DFT results

Within Quantum ESPRESSO (PBE), a 10 µm zinc-blende GaN layer doped at 2×10¹⁶ cm⁻³ is found to have a reverse bias at breakdown of 288 V, a log10 of the tunneling current density at breakdown of -2.77 A/cm² and an e⁻ drift velocity at breakdown of 1.18 10⁷ cm/s.